First-principles data

N-type conduction in H6O2ZrF6 in C2/c was studied in r2SCAN with spin–orbit coupling (remark: The electrons are so heavy that they may hop rather than move in bands, which the calculation assumes), where its maximum S²σ/τ at 300 K equals 3.7 ×10¹⁰ W/(m K² s), its maximum S²σ/τ at 600 K equals 3.8 ×10¹⁰ W/(m K² s) and its maximum S²σ/τ at 900 K equals 3.2 ×10¹⁰ W/(m K² s).
The (110) surface plane of CoYGe2 in Cmcm (no spin) was studied in r2SCAN meta-GGA, where its surface formation energy equals 1.3 J/m2.
Al2Ca2O5 in Ima2 was studied in Slack's formula on r2SCAN's elastic constants, where its κL (Slack, 300 K) equals 12.5 W/m·K.
Within DFT (PBEsol), ordered NiPdGe0.5Si0.5 in P4mm (1 + 1 superlattice) is found to have a formation energy per atom of -0.4 eV/atom.
Within DFT-LDA, ZrSnO4 in Cmmm (at 2 GPa) (remark: without LO-TO splitting) is found to have an ω_max(Γ) of 771 cm⁻¹.
Within r2SCAN meta-GGA, Ga2FeTi8 in Immm is found to have an average Bader volume of Ti of 13.3 Å³, an average Bader volume of Fe of 22.0 Å³ and an average Bader volume of Ga of 23.9 Å³.
Within r2SCAN meta-GGA, Al2Rh4FeMg in P4/mmm is found to have an occupation n_3d per Fe atom of 6.4, an iron 3d band centre (filled states only, Fermi level at zero) of -3.82 eV, an occupation n_4d per Rh atom of 8.5, a rhodium 4d band centre (filled states only, Fermi level at zero) of -2.73 eV, an occupation n_3p per Al atom of 2.3 and an aluminum 3p band centre (filled states only, Fermi level at zero) of -3.70 eV.
Nb5TaC3N3 in P3m1 was studied in PET-OMat-S (machine-learned potential), where its Voigt–Reuss–Hill shear modulus equals 162.2 GPa, its Hill Young's modulus EH equals 410.0 GPa, its elastic tensor component C11 equals 503.4 GPa, its elastic tensor component C12 equals 170.1 GPa, its elastic tensor component C13 equals 150.9 GPa and its elastic tensor component C33 equals 673.8 GPa.
Within r2SCAN with spin–orbit coupling, TaCoTe2 in P21/c is found to have a MCA constant of 0.61 MJ/m³ and a magnetocrystalline anisotropy energy of 0.35 meV per magnetic atom.
Within r2SCAN with spin–orbit coupling, holes in AuSr2P in P21/m (remark: The undoped crystal's own electrons and holes change the coefficient by 10 μV/K or more up to 10¹⁹ per cm³ at 900 K, and the second set's often at heavier doping and lower temperature too. Those values hang on the gap, and on giving electrons and holes the same relaxation time. r2SCAN usually makes a gap too narrow. HSE06 gives these bands a gap of 1.18 eV) is found to have a highest power factor normalised by the relaxation time at 300 K with a Seebeck coefficient of magnitude no less than 100 microvolts per K of 18 ×10¹⁰ W/(m K² s).
In4Te3 in Pnnm was studied in r2SCAN+rVV10, where its mh* along b equals 0.095 m0, its mh* (∥ c) equals 0.45 m0 and its hole effective mass along a equals 0.67 m0.
SnMnRbBr5 in C2/c was studied in r2SCAN+U+rVV10 shifted to the HSE06 gap, where its static refractive index n(0) equals 1.94, its high-frequency dielectric constant ε∞ equals 3.78, its n at 589 nm equals 2.04, its long-wavelength refractive-index anisotropy equals 0.058, its birefringence value (Δn) at λ = 589 nm equals 0.070 and its Abbe coefficient equals 13.
BiTlCuCs in R3m was studied in MACE-MPA-0 (machine-learned potential), where its formation energy per atom equals -0.1 eV/atom.
Within r2SCAN meta-GGA, a random substitutional alloy of Pt0.75Sc2.25In in Pm-3m (remark: The cell didn't keep the structure that is given, since its atoms moved up to 2.8 Å from their sites and it was strained by 13%, so its values are those of a distorted form) is found to have a mean length of the platinum–platinum bonds in this structure of 4.15 Å, an average Pt–Sc bond length of 3.03 Å, an average Pt–In bond length of 3.59 Å, a mean length of the scandium–scandium bonds in this structure of 3.54 Å and an average Sc–In bond length of 3.31 Å.
Within r2SCAN+U, MnCoSr2O6 in I4/mmm is found to have an unscreened intraband plasma energy of 2.93 eV, a minimum unscreened plasma energy over polarizations of 2.88 eV, a solar absorptivity of the opaque material of 67 %, a daylight transmission at 10 nm thickness of 55 %, a hyperbolic window width of 0.00 eV and an average interband ε₂ between 800 and 2500 nm of 3.7.
Within r2SCAN meta-GGA, AlYO3 in Cmcm is found to have a second-order elastic constant C44 of 111 GPa, a second-order elastic constant C55 of 89.8 GPa and a second-order elastic constant C66 of 52.1 GPa.
AuMg5 in Cmcm was studied in r2SCAN meta-GGA, where its second-order elastic constant C11 equals 48.8 GPa, its second-order elastic constant C12 equals 27.7 GPa, its second-order elastic constant C13 equals 41.9 GPa, its second-order elastic constant C22 equals 88.0 GPa, its second-order elastic constant C23 equals 41.5 GPa and its second-order elastic constant C33 equals 72.8 GPa.
AuGeBi in C2 was studied in r2SCAN+rVV10, where its bare plasma frequency ωpl equals 2.32 eV, its √⟨v_F²⟩ equals 6.33 ×10⁵ m/s, its figure of merit ρ0λ equals 62.7 ×10⁻¹⁶ Ω m², its lowest plasma frequency ωp equals 0.95 eV, its maximum plasma energy ħω_p equals 3.15 eV and its electrical resistivity times electron mean free path (ρ·λ) for transport along the best axis equals 37.3 ×10⁻¹⁶ Ω m².
Within AM05, Co6BGa2 in P-62m (spins alternating (0001) planes) is found to have a D(E) averaged from about 0.2 eV below to about 0.2 eV above EF of 1.832 states/eV per atom and a highest spin magnetic moment among all atomic sites of 0.000 μ_B.
Within r2SCAN meta-GGA, Ga5InMg6 in Immm is found to have a L* value of 88, a CIELAB a* (+ red, − green) of 4, a color parameter b* of -5 and a C* of 7.
Within HSE06 hybrid DFT, Al2AgZn in P4/mmm (remark: doubtful: it includes the strain energy of another functional's geometry) is found to have a formation energy per atom of 0.0 eV/atom.
Sn2CdAs2 in R-3m (+3% shear strain between [11-20] and [1-100]) was studied in r2SCAN meta-GGA (remark: without LO-TO splitting), where its ω_max(Γ) equals 184 cm⁻¹.
N-type conduction in Bi4Ba8O17 in P1 was studied in r2SCAN with spin–orbit coupling (remark: The undoped crystal's own electrons and holes change the coefficient by 10 μV/K or more up to 10¹⁸ per cm³ at 900 K, and the second set's often at heavier doping and lower temperature too. Those values hang on the gap, and on giving electrons and holes the same relaxation time. r2SCAN usually makes a gap too narrow. HSE06 gives these bands a gap of 1.60 eV), where its Seebeck coefficient α for a doping density of 1e+18/cm³ at 300 K equals -497 uV/K, its Seebeck coefficient α for a doping density of 1e+19/cm³ at 300 K equals -300 uV/K, its Seebeck coefficient α for a doping density of 1e+20/cm³ at 300 K equals -126 uV/K and its Seebeck coefficient α for a doping density of 1e+21/cm³ at 300 K equals -17 uV/K.
Within r2SCAN meta-GGA, a single arsenic impurity atom in CsCl-type AlNi (remark: it replaces Al; with a chemical potential of -1.14 eV for the replaced atom) is found to have an enthalpy of solution from the pure element of 0.62 eV.